Computed values

We ran r²SCAN on cubic Rb4CdU3O12 in Im-3m and found that its main component V_zz of the EFG tensor at Rb is 0.70 ×10²¹ V/m², its η_Q(Rb) is 0.00, its Rb NQCC (absolute value) is 2.25 MHz, its highest pure quadrupole resonance frequency of rubidium is 1.13 MHz, its main component V_zz of the EFG tensor at Cd is 0.00 ×10²¹ V/m² and its main component V_zz of the EFG tensor at U is 30.0 ×10²¹ V/m².